Calculated properties

formula	space group	functional	reflectance at 450 nm [%]	reflectance at 550 nm [%]	reflectance at 633 nm [%]	reflectance at 650 nm [%]
HfTe3	Cmcm	r2SCAN+rVV10	30	37	40	41